DFT results

## Fe15GaGe4 (P4/mmm, no. 123)
DFT-r2SCAN results
occupation n_4s per Ge atom: 1.5
germanium 4s band centre (filled states only, Fermi level at zero): -9.93 eV
occupation n_4p per Ge atom: 3.3
germanium 4p band centre (filled states only, Fermi level at zero): -4.59 eV

## cubic GaSb, substitutional Si on the Sb site next to substitutional Te on the Sb site
DFT-HSE06 results
remark: shallow levels aren't counted
only thermodynamically stable charge state: 0 e